Simulation summary

formula & space group & functional & result \\
\hline
Pd$_3$BiH & Pm-3m, no. 221 & r2SCAN+rVV10 & volume of the conventional unit cell (Z = 1) 70.85 Å³; volume per atom 14.17 Å³ \\
Sr3Pd4Al2 & C2/m & r2SCAN & unit cell volume (18 atoms) 423.9 Å³; volume per atom 23.55 Å³ \\
In$_3$AlP$_4$ & R3m, no. 160 & MS-PBEl & conventional cell volume (hexagonal axes) 594.1 Å³; number of formula units Z 3; volume per atom 24.75 Å³ \\
Sr3Nb2CS4 & C2/c & r2SCAN+rVV10 & unit cell volume (160 atoms) 3635 Å³ \\
TiSiO$_4$ & F-43m, no. 216 & PBE & unit cell volume 502.1 Å³; number of formula units Z 4 \\
KAu$_2$ & Imma, no. 74 & HSE06 & volume of the conventional unit cell 313.5 Å³; number of formula units Z 4 \\
V$_3$SnO$_8$ & P2, no. 3 & MACE-MPA-0 (machine-learned potential) & unit-cell volume (12 atoms) 129.9 Å³ \\
Ag$_2$GaAlO$_4$ & I-4, no. 82 & PET-OMat-S+D3(BJ) (machine-learned potential) & volume of the unit cell (16 atoms) 211.6 Å³ \\
MoSiC$_2$ & P-4m2, no. 115 & SevenNet-0 (machine-learned potential) & volume of the conventional unit cell (Z = 1) 46.43 Å³ \\
SrCa$_2$NSb & P4/mmm, no. 123 & PBEsol & cell volume 119.2 Å³; number of formula units Z 1 \\
In$_2$GaAlS$_6$ & R3, no. 146 & PBEsol & cell volume (hexagonal axes, 30 atoms) 586.7 Å³ \\
HfTe2 & P-3m1 & PBE+D3(BJ) & conventional cell volume (Z = 1) 86.00 Å³ \\